Calculated properties

[r2SCAN+rVV10] Au3NbTe4 [P-43m]: phonon free energy F_ph(50 K) = 19 meV atom⁻¹, phonon free energy F_ph(100 K) = 11 meV atom⁻¹, phonon free energy F_ph(200 K) = -19 meV atom⁻¹, phonon free energy F_ph(298 K) = -61 meV atom⁻¹, phonon free energy F_ph(600 K) = -233 meV atom⁻¹, phonon free energy F_ph(1000 K) = -521 meV atom⁻¹